Crystal	Space group	Method	Conventional cell volume (hexagonal axes, 66 atoms) [Å³]	Volume per atom [Å³]
Ba4AsO6	R-3c	DFT-r2SCAN	1173	17.78